Computed values

* orthorhombic SnPt4Mn2Mg (space group No. 65): GGA-PBE crystal density 13.47 g cm⁻³, formation energy ΔEcp relative to the most competing phases 74 meV per atom, cohesive energy per atom 4.84 eV per atom, electronic density of states at the Fermi level N(EF) 0.28 per eV per atom
* orthorhombic Cd3Cs2Te4 (space group No. 72): r2SCAN+rVV10 crystal density 5.40 g cm⁻³, formation energy ΔEcp relative to the most competing phases -34 meV per atom, cohesive energy per atom 2.59 eV per atom [measured: Cd3Cs2Te4 (phase not stated): density 5.54 g/cm³]
* tetragonal BaNaTeF (space group No. 129): r2SCAN+rVV10 crystal density 4.70 g cm⁻³, formation energy ΔEcp relative to the most competing phases 22 meV per atom, cohesive energy per atom 4.21 eV per atom
* CsTiI3 (space group P63/mmc): r2SCAN+rVV10 crystal density 4.80 g cm⁻³, formation energy ΔEcp relative to the most competing phases -38 meV per atom, cohesive energy per atom 3.32 eV per atom